First-principles data

With r2SCAN meta-GGA, we obtain for tetragonal Cu2 Ga1 Ge1 La1 (space group P4/nmm) a n(Ga 4s) per atom summed over filled states of 1.2, an EF-referenced center of mass of the occupied Ga 4s partial DOS of -6.33 eV, a n(Ga 4p) per atom summed over filled states of 2.4, an EF-referenced center of mass of the occupied Ga 4p partial DOS of -2.86 eV, a n(Ge 4s) per atom summed over filled states of 1.4 and an EF-referenced center of mass of the occupied Ge 4s partial DOS of -8.71 eV. Calculations on triclinic C15H15FN4O2S2 (space group P-1) with r²SCAN+rVV10 yield a n(C 2p) per atom summed over filled states of 2.7, a C 2p-band center vs. VBM (occupied states) of -5.26 eV, a n(H 1s) per atom summed over filled states of 0.7, a H 1s-band center vs. VBM (occupied states) of -5.76 eV, a n(O 2p) per atom summed over filled states of 4.5 and an O 2p-band center vs. VBM (occupied states) of -3.58 eV. With r2SCAN meta-GGA, we obtain for monoclinic Pt3 Rh1 Sb4 (space group P2/m) a n(Sb 5p) per atom summed over filled states of 3.2 and an EF-referenced center of mass of the occupied Sb 5p partial DOS of -4.25 eV. Calculations on tetragonal Cr1 Ga1 O6 Ti1 (space group P42nm) with r²SCAN+U yield a n(Ga 4s) per atom summed over filled states of 0.5, a Ga 4s-band center vs. VBM (occupied states) of -6.55 eV, a n(Ga 4p) per atom summed over filled states of 0.7, a Ga 4p-band center vs. VBM (occupied states) of -4.68 eV, a n(Cr 3d) per atom summed over filled states of 3.9 and a Cr 3d-band center vs. VBM (occupied states) of -4.00 eV. With r2SCAN meta-GGA, we obtain for Zr5SbAs2 (space group I4/mcm) a n(Zr 4d) per atom summed over filled states of 3.2, an EF-referenced center of mass of the occupied Zr 4d partial DOS of -1.91 eV, a n(Sb 5s) per atom summed over filled states of 1.4, an EF-referenced center of mass of the occupied Sb 5s partial DOS of -10.29 eV, a n(Sb 5p) per atom summed over filled states of 3.6 and an EF-referenced center of mass of the occupied Sb 5p partial DOS of -3.62 eV. With r²SCAN+rVV10, we obtain for monoclinic C10H6Cd2O10 (space group C2/c) a n(O 2p) per atom summed over filled states of 4.8 and an O 2p-band center vs. VBM (occupied states) of -3.36 eV. With r2SCAN meta-GGA, we obtain for tetragonal Ag3 Ba2 Pd1 Sn4 (space group P-4m2) a n(Ba 5p) per atom summed over filled states of 6.0, an EF-referenced center of mass of the occupied Ba 5p partial DOS of -13.67 eV, a n(Pd 4d) per atom summed over filled states of 9.4, an EF-referenced center of mass of the occupied Pd 4d partial DOS of -2.90 eV, a n(Ag 4d) per atom summed over filled states of 9.8 and an EF-referenced center of mass of the occupied Ag 4d partial DOS of -5.14 eV. Calculations on hexagonal F6 H8 Mn1 N2 (space group P63mc) with r²SCAN+U+rVV10 yield a n(F 2p) per atom summed over filled states of 5.6 and a F 2p-band center vs. VBM (occupied states) of -1.55 eV. Calculations on SrPd4In6 (space group P-6m2) with r2SCAN meta-GGA yield a n(Pd 4d) per atom summed over filled states of 9.4, an EF-referenced center of mass of the occupied Pd 4d partial DOS of -3.15 eV, a n(In 5s) per atom summed over filled states of 1.1, an EF-referenced center of mass of the occupied In 5s partial DOS of -5.58 eV, a n(In 5p) per atom summed over filled states of 2.1 and an EF-referenced center of mass of the occupied In 5p partial DOS of -3.20 eV. With r2SCAN meta-GGA, we obtain for SrCu3Ru4O12 (space group Im-3) a n(Cu 3d) per atom summed over filled states of 9.2, an EF-referenced center of mass of the occupied Cu 3d partial DOS of -3.23 eV, a n(Ru 4d) per atom summed over filled states of 6.0, an EF-referenced center of mass of the occupied Ru 4d partial DOS of -3.76 eV, a n(O 2p) per atom summed over filled states of 4.9 and an EF-referenced center of mass of the occupied O 2p partial DOS of -5.03 eV. Calculations on triclinic C12H34Cl2N2O2 (space group P-1) with r²SCAN+rVV10 yield a n(N 2p) per atom summed over filled states of 2.5, a N 2p-band center vs. VBM (occupied states) of -5.66 eV, a n(Cl 3p) per atom summed over filled states of 5.7 and a Cl 3p-band center vs. VBM (occupied states) of -0.16 eV. Calculations on monoclinic Bi1 O6 Rb3 Sr2 (space group C2/m) with r2SCAN meta-GGA yield a n(Rb 4p) per atom summed over filled states of 6.0, a Rb 4p-band center vs. VBM (occupied states) of -9.92 eV, a n(Bi 6s) per atom summed over filled states of 1.1, a Bi 6s-band center vs. VBM (occupied states) of -7.84 eV, a n(Bi 6p) per atom summed over filled states of 1.2 and a Bi 6p-band center vs. VBM (occupied states) of -2.89 eV. Calculations on monoclinic F2 Hg1 Rb1 (space group Pm) with r2SCAN meta-GGA yield a n(Rb 4p) per atom summed over filled states of 6.0, a Rb 4p-band center vs. VBM (occupied states) of -8.71 eV, a n(Hg 5d) per atom summed over filled states of 9.9, a Hg 5d-band center vs. VBM (occupied states) of -5.04 eV, a n(F 2p) per atom summed over filled states of 5.8 and a F 2p-band center vs. VBM (occupied states) of -2.25 eV. Calculations on LaCuGe (space group P-6m2) with r2SCAN meta-GGA yield a n(La 5d) per atom summed over filled states of 2.1, an EF-referenced center of mass of the occupied La 5d partial DOS of -2.32 eV, a n(La 4f) per atom summed over filled states of 0.2, an EF-referenced center of mass of the occupied La 4f partial DOS of -1.61 eV, a n(Cu 3d) per atom summed over filled states of 9.7 and an EF-referenced center of mass of the occupied Cu 3d partial DOS of -3.30 eV. With r2SCAN meta-GGA, we obtain for trigonal O6 Pt2 Y1 (space group P-31m) a n(Y 4d) per atom summed over filled states of 1.1, an EF-referenced center of mass of the occupied Y 4d partial DOS of -3.73 eV, a n(Pt 5d) per atom summed over filled states of 7.5, an EF-referenced center of mass of the occupied Pt 5d partial DOS of -4.10 eV, a n(O 2p) per atom summed over filled states of 4.8 and an EF-referenced center of mass of the occupied O 2p partial DOS of -3.56 eV. With r²SCAN+rVV10, we obtain for triclinic C7H12ClNO3S (space group P-1) a n(C 2p) per atom summed over filled states of 2.7, a C 2p-band center vs. VBM (occupied states) of -4.68 eV, a n(H 1s) per atom summed over filled states of 0.6, a H 1s-band center vs. VBM (occupied states) of -5.65 eV, a n(O 2p) per atom summed over filled states of 4.6 and an O 2p-band center vs. VBM (occupied states) of -3.74 eV. Calculations on Ca2OsH6 (space group Fm-3m) with r2SCAN meta-GGA yield a n(Os 5d) per atom summed over filled states of 7.6, an Os 5d-band center vs. VBM (occupied states) of -1.04 eV, a n(H 1s) per atom summed over filled states of 1.3 and a H 1s-band center vs. VBM (occupied states) of -3.15 eV. Calculations on cubic Ge1 Ni2 Ti1 (space group Fm-3m) with r2SCAN meta-GGA yield a n(Ni 3d) per atom summed over filled states of 8.9, an EF-referenced center of mass of the occupied Ni 3d partial DOS of -2.35 eV, a n(Ti 3d) per atom summed over filled states of 3.0, an EF-referenced center of mass of the occupied Ti 3d partial DOS of -2.75 eV, a n(Ge 4s) per atom summed over filled states of 1.4 and an EF-referenced center of mass of the occupied Ge 4s partial DOS of -10.24 eV. With r²SCAN+U, we obtain for rhombohedral O8 Pu1 Rb4 Y3 (space group R-3m) a n(Pu 5f) per atom summed over filled states of 5.3, a Pu 5f-band center vs. VBM (occupied states) of -0.64 eV, a n(O 2p) per atom summed over filled states of 5.0 and an O 2p-band center vs. VBM (occupied states) of -3.75 eV. Calculations on cubic Pd1 Si1 V6 (space group Pm-3) with r2SCAN meta-GGA yield a n(V 3d) per atom summed over filled states of 4.0, an EF-referenced center of mass of the occupied V 3d partial DOS of -1.65 eV, a n(Pd 4d) per atom summed over filled states of 9.0, an EF-referenced center of mass of the occupied Pd 4d partial DOS of -4.59 eV, a n(Si 3p) per atom summed over filled states of 3.2 and an EF-referenced center of mass of the occupied Si 3p partial DOS of -3.81 eV. With r2SCAN meta-GGA, we obtain for TaRhGa (space group P-62m) a n(Ta 5d) per atom summed over filled states of 3.9, an EF-referenced center of mass of the occupied Ta 5d partial DOS of -2.86 eV, a n(Rh 4d) per atom summed over filled states of 8.2, an EF-referenced center of mass of the occupied Rh 4d partial DOS of -3.47 eV, a n(Ga 4s) per atom summed over filled states of 1.1 and an EF-referenced center of mass of the occupied Ga 4s partial DOS of -7.68 eV. With r2SCAN meta-GGA, we obtain for Y2NiPt3In2 (space group P3m1) a n(In 5s) per atom summed over filled states of 1.2, an EF-referenced center of mass of the occupied In 5s partial DOS of -6.24 eV, a n(In 5p) per atom summed over filled states of 2.2 and an EF-referenced center of mass of the occupied In 5p partial DOS of -3.27 eV. Calculations on La4NiIn12 (space group Im-3m) with r2SCAN meta-GGA yield a n(In 5s) per atom summed over filled states of 1.1, an EF-referenced center of mass of the occupied In 5s partial DOS of -5.35 eV, a n(In 5p) per atom summed over filled states of 1.9 and an EF-referenced center of mass of the occupied In 5p partial DOS of -2.65 eV. With r2SCAN meta-GGA, we obtain for trigonal O8 Rb3 Sc1 Ta2 (space group P-3m1) a n(O 2p) per atom summed over filled states of 5.0 and an O 2p-band center vs. VBM (occupied states) of -1.62 eV.